First-principles data

Crystal; Space group; Theory; Result
orthorhombic Ca2Ge; -; r²SCAN; "energy above hull 0.0 meV/atom; cohesive energy 3.41 eV/atom; density 3.04 g/cm³"
Al2AsP; R3m; B3PW91; calculated band gap 2.51 eV